Calculated properties

r2SCAN+D3(BJ) run on ZnSb2Se (R3m) finished: frequency of the lowest Γ-point optical mode (negative values denote imaginary frequencies) = 36.34 cm^-1
MACE-MPA-0 (machine-learned potential) run on orthorhombic CaZr₂SeO₈ (Cmmm) finished: frequency of the lowest Γ-point optical mode (negative values denote imaginary frequencies) = 89.81 cm^-1